DFT results

We ran r²SCAN on SrHgSiSe4 (space group Ama2) and found that its unit cell volume is 780.9 Å³, its number of atoms in the cell is 28 and its volume per atom is 27.89 Å³.
When Cu<sub>2</sub>Pd (space group Fd-3m, no. 227) is calculated with r²SCAN, the unit cell volume (24 atoms) is 303.5 Å³.
We ran PET-OMAD-S (machine-learned potential) on GeMg<sub>2</sub>SiSr<sub>2</sub> (space group P2<sub>1</sub>/m, no. 11) and found that its unit cell volume is 303.4 Å³, its number of atoms in the cell is 12 and its volume per atom is 25.28 Å³.
When NbTa<sub>3</sub> (space group P4/mmm, no. 123) is calculated with GGA-PBEsol, the unit cell volume is 70.59 Å³, the number of formula units Z is 1 and the volume per atom is 17.65 Å³.
When GaLiPtZr (space group F-43m, no. 216) is calculated with r²SCAN, the unit cell volume is 251.2 Å³ and the number of atoms in the cell is 16.
When RbCdYBr6 (space group P312) is calculated with PET-OMAD-S (machine-learned potential), the unit cell volume is 333.4 Å³ and the number of atoms in the cell is 9.
We ran GGA-PBE on AgMg2InSe4 (space group Cm) and found that its unit cell volume (16 atoms) is 447.2 Å³ and its volume per atom is 27.95 Å³.
We ran GGA-PBEsol on Ni<sub>2</sub>Np (space group R-3m, no. 166) and found that its unit cell volume (hexagonal axes) is 248.7 Å³ and its number of formula units Z is 6.
When GeTe<sub>4</sub>Zn<sub>2</sub> (space group I-42m, no. 121) is calculated with r²SCAN, the unit cell volume is 433.9 Å³ and the number of formula units Z is 2.
We ran GGA-PBEsol on InAlPBi (space group R3m) and found that its unit cell volume (hexagonal axes, Z = 3) is 341.1 Å³ and its volume per atom is 28.43 Å³.
We ran r2SCAN+U+rVV10 on CCuF<sub>6</sub>OTa (space group P2<sub>1</sub>3, no. 198) and found that its unit cell volume is 678.0 Å³ and its number of formula units Z is 4.
We ran GGA-PBEsol on MoReS2Te2 (space group Imm2) and found that its unit cell volume is 512.0 Å³ and its number of formula units Z is 4.
When O<sub>9</sub>RuS<sub>3</sub> (space group Cc, no. 9) is calculated with r²SCAN, the unit cell volume is 707.2 Å³ and the number of formula units Z is 4.
We ran GGA-PBEsol on GeAs2S2Te2 (space group I-4m2) and found that its unit cell volume (Z = 2) is 316.6 Å³ and its volume per atom is 22.61 Å³.
We ran r²SCAN on Ga<sub>4</sub>Ge<sub>4</sub>Sr<sub>3</sub> (space group C2/m, no. 12) and found that its unit cell volume (Z = 2) is 520.3 Å³.
We ran r2SCAN+rVV10 on AgPb2Br5 (space group C2/c) and found that its unit cell volume is 924.5 Å³, its number of atoms in the cell is 32 and its volume per atom is 28.89 Å³.
We ran GGA-PBE on Ce<sub>2</sub>In<sub>8</sub>Rh (space group P4/mmm, no. 123) and found that its unit cell volume is 273.4 Å³ and its number of formula units Z is 1.
We ran r²SCAN on Ir<sub>2</sub>La<sub>6</sub>O (space group P2<sub>1</sub>/c, no. 14) and found that its unit cell volume (Z = 2) is 499.3 Å³.
We ran GGA-PBEsol on BaF<sub>6</sub>Sn (space group Fm-3m, no. 225) and found that its unit cell volume is 748.4 Å³, its number of atoms in the cell is 32 and its volume per atom is 23.39 Å³.
We ran r²SCAN on Hf<sub>3</sub>MgPd<sub>12</sub> (space group P4/mmm, no. 123) and found that its unit cell volume (16 atoms) is 250.7 Å³.
We ran r2SCAN+U+rVV10 on BaCoO<sub>4</sub>Si (space group P6<sub>3</sub>, no. 173) and found that its unit cell volume is 617.8 Å³ and its number of atoms in the cell is 42.
We ran r2SCAN+rVV10 on Ga<sub>2</sub>Te (space group P4/nmm, no. 129) and found that its unit cell volume is 141.7 Å³ and its number of atoms in the cell is 6.
We ran GGA-PBEsol on Zr4BNS2 (space group P-3m1, No. 164) and found that its unit cell volume (Z = 1) is 121.7 Å³.
When Cd<sub>2</sub>SeTe (space group Pmn2<sub>1</sub>, no. 31) is calculated with GGA-PBEsol, the unit cell volume is 248.7 Å³ and the number of formula units Z is 2.
We ran GGA-PBE on Mn<sub>7</sub>O<sub>12</sub> (space group P-1, no. 2) and found that its unit cell volume (Z = 1) is 199.5 Å³ and its volume per atom is 10.50 Å³.
We ran r²SCAN on AlCdZr<sub>3</sub> (space group Cmcm, no. 63) and found that its unit cell volume is 418.6 Å³ and its number of formula units Z is 4.
We ran r²SCAN on CaP<sub>2</sub>Ru<sub>2</sub> (space group I4/mmm, no. 139) and found that its unit cell volume is 161.4 Å³ and its number of formula units Z is 2.
When CoNiSb<sub>2</sub> (space group P-3m1, no. 164) is calculated with r2SCAN+rVV10, the unit cell volume is 66.44 Å³, the number of atoms in the cell is 4 and the volume per atom is 16.61 Å³.
We ran GGA-PBEsol on C<sub>5</sub>Hf<sub>2</sub>Ta<sub>3</sub> (space group R-3m, no. 166) and found that its unit cell volume (hexagonal axes) is 343.8 Å³, its number of formula units Z is 3 and its volume per atom is 11.46 Å³.
We ran GGA-PBEsol on BeMg<sub>2</sub>Te<sub>6</sub>Zn<sub>3</sub> (space group P3m1, no. 156) and found that its unit cell volume (Z = 1) is 343.6 Å³.
We ran SevenNet-l3i5 (machine-learned potential) on BeTe<sub>4</sub>Zn<sub>3</sub> (space group P-4m2, no. 115) and found that its unit cell volume is 223.8 Å³, its number of atoms in the cell is 8 and its volume per atom is 27.97 Å³.
We ran GGA-PBE on ZrTiO4 (space group P21) and found that its unit cell volume is 131.7 Å³, its number of atoms in the cell is 12 and its volume per atom is 10.98 Å³.